Computed values

PBEsol predicts that Ge2ZnS2Te (P3m1) (on the lattice of Ge2SnS2Te) has a min. optical phonon freq. at Γ (imag. as negative) of 35.61 cm⁻¹.
PET-MAD-S 1.6 (machine-learned potential) gives K5H4F (C2/m) a min. optical phonon freq. at Γ (imag. as negative) of 80.86 cm⁻¹.
SevenNet-0 (machine-learned potential) predicts that WTa2N3 (Amm2) has a min. optical phonon freq. at Γ (imag. as negative) of 82.81 cm⁻¹.
PBEsol gives CoNiTa4 (I422) a min. optical phonon freq. at Γ (imag. as negative) of 72.32 cm⁻¹.
PET-MAD-S 1.6 (machine-learned potential) gives β-molybdenum monoboride a min. optical phonon freq. at Γ (imag. as negative) of 197.7 cm⁻¹.
PET-OMat-S (machine-learned potential) predicts that Pt3Mg2Si (R-3m) has a min. optical phonon freq. at Γ (imag. as negative) of -25.94 cm⁻¹.
r²SCAN predicts that Zn4PbTe2Se3 (Cm) has a min. optical phonon freq. at Γ (imag. as negative) of 33.55 cm⁻¹, a mean high-frequency relative permittivity of 7.700 and a directionally averaged long-wavelength refractive index of 2.775.
HSE06 gives AgAuTi4 (P4/mmm) a min. optical phonon freq. at Γ (imag. as negative) of 74.38 cm⁻¹.
MACE-MPA-0+D3(BJ) (machine-learned potential) predicts that Ga4InAs2Sb3 (Imm2) has a min. optical phonon freq. at Γ (imag. as negative) of 41.07 cm⁻¹.
PET-MAD-S 1.6 (machine-learned potential) predicts that zinc silicon nitride (ZnSiN2) (I-42d) ((110)-plane biaxial strain: +2%) has a min. optical phonon freq. at Γ (imag. as negative) of 178.6 cm⁻¹.
PBEsol gives aluminium monoxycarbide (Al2CO) (P-4m2) a min. optical phonon freq. at Γ (imag. as negative) of 299.5 cm⁻¹, a lattice thermal conductivity (κ_xx + κ_yy + κ_zz)/3 at 300 K of 54.79 W/(m·K), a κ_lat ⊥ c at 300 K of 61.85 W/(m·K), a c-axis lattice thermal conductivity at 300 K of 40.66 W/(m·K) and a mean phonon thermal conductivity κ_ph at 300 K, excluding phonon-isotope scattering of 54.90 W/(m·K).
HSE06 predicts that Y2CaF8 (C2/m) has a min. optical phonon freq. at Γ (imag. as negative) of 71.83 cm⁻¹.
rVV10 gives C6H10N22O4 (P-1) (at a pressure of 3 GPa) a min. optical phonon freq. at Γ (imag. as negative) of 65.17 cm⁻¹.
HSE06+D3 predicts that Al4Te2SeS (R3m) has a min. optical phonon freq. at Γ (imag. as negative) of 15.23 cm⁻¹.
r²SCAN predicts that wurtzite cadmium monosulfide (-2% [11-20] uniaxial strain) has a min. optical phonon freq. at Γ (imag. as negative) of 40.40 cm⁻¹, a lattice thermal conductivity (κ_xx + κ_yy + κ_zz)/3 at 300 K of 13.66 W/(m·K), a κ_lat ⊥ c at 300 K of 13.44 W/(m·K), a c-axis lattice thermal conductivity at 300 K of 14.10 W/(m·K) and a mean phonon thermal conductivity κ_ph at 300 K, excluding phonon-isotope scattering of 14.36 W/(m·K). Experiment gives unstrained CdS (P63mc) a thermal conductivity of 15.91 W/(m K) (298 K). Experiment gives unstrained CdS (greenockite, P63mc) a thermal conductivity of 14 W/(m K) (in the basal plane) and a thermal conductivity of 16 W/(m K) (along c).
HISS gives PdTe5 (P2/m) a min. optical phonon freq. at Γ (imag. as negative) of 23.14 cm⁻¹.
PBEsol gives silicon(IV) selenide (SiSe2) (I-42d) ((001)-plane biaxial strain: +2.4%) a min. optical phonon freq. at Γ (imag. as negative) of 63.74 cm⁻¹, a lattice thermal conductivity (κ_xx + κ_yy + κ_zz)/3 at 300 K of 4.785 W/(m·K), a κ_lat ⊥ c at 300 K of 4.640 W/(m·K), a c-axis lattice thermal conductivity at 300 K of 5.077 W/(m·K) and a mean phonon thermal conductivity κ_ph at 300 K, excluding phonon-isotope scattering of 4.978 W/(m·K).
PBEsol gives beryllium selenate (BeSeO4) (I-4) a min. optical phonon freq. at Γ (imag. as negative) of 167.0 cm⁻¹, a mean high-frequency relative permittivity of 2.826, a lattice thermal conductivity (κ_xx + κ_yy + κ_zz)/3 at 300 K of 16.69 W/(m·K), a κ_lat ⊥ c at 300 K of 18.06 W/(m·K), a c-axis lattice thermal conductivity at 300 K of 13.94 W/(m·K) and a mean phonon thermal conductivity κ_ph at 300 K, excluding phonon-isotope scattering of 16.95 W/(m·K).
PET-OMat-S (machine-learned potential) gives Fe2BaPAs (I4mm) (-1.5% [100] uniaxial strain) a min. optical phonon freq. at Γ (imag. as negative) of 88.97 cm⁻¹.
r²SCAN gives D019 Co3W (under biaxial strain of -3% in the (0001) plane, other dimensions fixed) a min. optical phonon freq. at Γ (imag. as negative) of 115.0 cm⁻¹.
Tersoff (force field) predicts that SiGe (P3m1) ((0001)-plane biaxial strain: +3%) has a min. optical phonon freq. at Γ (imag. as negative) of 67.77 cm⁻¹.
PBEsol gives Mg2AlNbO6 (Fm-3m) a min. optical phonon freq. at Γ (imag. as negative) of -308.8 cm⁻¹, a mean high-frequency relative permittivity of 4.753, a directionally averaged long-wavelength refractive index of 2.180 and a birefringence (n_e − n_o) of 0.000.
HSE06 predicts that gamma-molybdenum monocarbide (P-6m2) ((0001)-plane biaxial strain: +1%) has a min. optical phonon freq. at Γ (imag. as negative) of 527.1 cm⁻¹.
r2SCAN+D3(BJ) predicts that Ga3Sr3Ge2SbO14 (P321) ((0001)-plane biaxial strain: +1.5%) has a min. optical phonon freq. at Γ (imag. as negative) of 47.41 cm⁻¹, a mean high-frequency relative permittivity of 3.239, a directionally averaged long-wavelength refractive index of 1.800 and a birefringence (n_e − n_o) of 0.013.